Simulation summary

Formula; Symmetry; Method; Result
Mg₄(CN₂)N₂; R-3m, rhombohedral; DFT (r2SCAN); "mass density 2.69 g/cc; energy relative to competing phases 89 meV per atom; E_coh per atom 4.49 eV atom⁻¹"
LiTi₂Al₅; P4/mmm, tetragonal; PBEsol, harmonic; "lowest non-acoustic phonon frequency at Γ using the PBEsol functional (negative values denote imaginary modes) 184 cm-1; PBEsol wavenumber of the highest mode at q = 0 with no LO-TO correction 456 cm-1; lowest phonon frequency at cell-doubling q-points (PBEsol, negative if imaginary) 113 cm-1; PBEsol frequency of the most unstable phonon mode (negative, or 0 if no mode is unstable) 0 cm-1; upper edge of the PBEsol phonon spectrum 456 cm-1; average phonon frequency (PBEsol) 277 cm-1"
B19 MoPt; -; DFT (PBEsol); cell volume per atom 15 A^3/atom
LiBe3CrS5; P3m1; DFT (PBE); "mass density 2.73 g/cc; energy relative to competing phases 14 meV per atom; E_coh per atom 4.26 eV atom⁻¹"